First-principles data

We ran r2SCAN on intermetallic MnFeAl2 [Cmmm] and found that its plasma frequency is 3.10 eV, its rms Fermi velocity ⟨v_F²⟩^(1/2) is 3.62 ×10⁵ m/s, its product of resistivity and mean free path is 19.8 ×10⁻¹⁶ Ω m², its lowest free-carrier plasma energy is 2.83 eV, its largest principal value of ωp is 3.30 eV and its ρ0λ along the best axis is 18.1 ×10⁻¹⁶ Ω m².